DFT results

## zinc-blende beryllium monosulfide
r2SCAN meta-GGA results
unit cell volume (Z = 4): 115.9 Å³
volume per atom: 14.49 Å³

## orthorhombic CsAlSiO₄ (Pna2₁)
r2SCAN meta-GGA results
unit cell volume: 458.9 Å³
number of formula units Z: 4
volume per atom: 16.39 Å³

## trigonal Y₃GeS₂ (P3̄m1)
r2SCAN meta-GGA results
unit cell volume (Z = 1): 137.1 Å³

## monoclinic C₆H₁₈Cl₄P₂Re (P2₁/c)
r2SCAN+rVV10 results
unit cell volume (62 atoms): 706.2 Å³
volume per atom: 11.39 Å³